Computed values

We ran r2SCAN on boron nitride (BN) [R3m, #160] and found that its mean electron effective mass is 0.59 m_e. We ran r2SCAN on LiRh6SiP3 [P-6m2, #187] and found that its density is 8.25 g/cm³, its energy above competing phases is 3 meV/atom, its cohesive energy is 5.31 eV/atom and its states at Fermi level is 0.40 per eV per atom. When lithium chloride (LiCl) [P6_3/mmc, #194] is calculated with time-dependent r2SCAN, the main peak of electron energy loss by TDDFT is 19.5 eV. When Lu2NiPd [Fm-3m, #225] is calculated with isotropic Eliashberg theory in PBEsol, the superconducting temperature by isotropic Eliashberg theory is 0.0 K. We ran HSE06 on RbMoF4 [Cmc2_1, #36] and found that its calculated band gap is 4.16 eV. We ran PBE+D3(BJ) on a sheet of InTeI [P21/c] (2 layers) and found that its cleavage energy is 0.28 J/m2. We ran PBE on AcN [Fm-3m] and found that its net magnetic moment is 0.00 μB/atom. We ran r2SCAN+rVV10 on Rb2AgCeCl6 [Fm-3m, #225] (remark: the magnetic order is undecided) and found that its largest atomic moment is 0.98 μB, its magnetisation is 0.04 T and its lead of parallel spins over the best other order is 0.0 meV per magnetic atom.